DFT results

compound; space group; case; functional; average surface energy [J/m2]; average of the principal surface stresses (mean of both faces, tension positive) [N/m]
L21 Co2VGa(111) surface; -; terminated by a half layer of Co, with V beneath and, on the other side, terminated by a half layer of Co, with Ga beneath; r²SCAN; 2.81; 2.1
monoclinic Hf2Nb2C3(100) surface; C2/m; Hf-terminated, with Nb beneath and, on the other side, C-terminated, with Hf beneath; r²SCAN; 3.28; -0.3
monoclinic Dy2Mo3Si4(001) surface; P21/c; Mo-terminated, with Dy beneath and, on the other side, Dy-terminated, with 2 Si beneath; r²SCAN; 2.22; 2.2
tetragonal Ba2NbO4(103) surface; I4/mmm; O-terminated, with O and Ba beneath and, on the other side, O-terminated, with Ba beneath; r²SCAN; 1.00; -0.5
hexagonal RbAu5(10-10) surface; P6/mmm; RbAu-terminated, with Au beneath and, on the other side, Au-terminated, with 2 Au beneath; r²SCAN; 0.69; 1.0
monoclinic Li4(O2)3(110) surface; Cc; terminated by a half layer of Li, with O beneath and, on the other side, terminated by a half layer of Li, with LiO beneath; r²SCAN; 0.45; 0.1
cubic ordered Cd0.75Zn0.25S(110) surface; P-43m; S-terminated, with 2 Cd beneath and, on the other side, CdZnS2-terminated, with S beneath; r²SCAN; 0.47; 0.1
tetragonal Sc2Mg2PtAuZn2(001) surface; P-4m2; terminated by a half layer of AuZn, with ScMg beneath; r²SCAN; 1.43; 1.2